Simulation summary

| Compound | Space group | Functional | Result |
|---|---|---|---|
| BeCd2O3 | Imm2, orthorhombic | PBE | unit cell volume (Z = 2) 154.5 Å³ |
| AgAu2N | P4/mmm, tetragonal | SevenNet-l3i5 (machine-learned potential) | unit cell volume (Z = 1) 79.71 Å³ |
| Ag2MnF6 | P-3, trigonal | r2SCAN+U | volume of the unit cell (9 atoms) 117.5 Å³ |
| YFe4P2 | P42/mnm, tetragonal | r²SCAN | volume of the unit cell (14 atoms) 194.3 Å³ |